{"formula": "In2NpBr8", "sg": "C2/m", "xc": "r²SCAN+rVV10", "volume of the conventional unit cell [Å³]": 817.5, "number of formula units Z": 2, "volume per atom [Å³]": 37.16}
{"formula": "Mg₂SrBa₂Sb₄", "sg": "C2/m", "xc": "r²SCAN+rVV10", "unit cell volume (Z = 2) [Å³]": 607.2, "volume per atom [Å³]": 33.74}